Computed values

When Pb2Hg3Te5 (I-4m2) is calculated with SevenNet-l3i5 (machine-learned potential), the unit-cell volume is 831.6 Å³ and the number of atoms in the cell is 20. We ran r2SCAN+rVV10 on BaPbHgCl6 (P-31c) and found that its volume of the unit cell (18 atoms) is 573.3 Å³. We ran r²SCAN on Ti3CNS (#164) and found that its conventional cell volume is 136.9 Å³ and its number of formula units Z is 2. We ran vdW-DF2 on CdHg4Se5 (I-4) and found that its unit cell volume is 675.4 Å³ and its number of formula units Z is 2. When GeSe2 (#14) is calculated with r2SCAN+rVV10, the volume of the unit cell is 331.1 Å³ and the number of atoms in the cell is 12. We ran PBEsol on Ga3PAs2 (#139) and found that its volume of the conventional unit cell is 215.1 Å³ and its number of atoms in the cell is 12. We ran PBE on TmMnSi3 (#65) and found that its volume of the conventional unit cell is 334.2 Å³, its number of formula units Z is 4 and its volume per atom is 16.71 Å³. When fluorite-type SrBr2 is calculated with BEEF-vdW, the unit cell volume (12 atoms) is 425.6 Å³.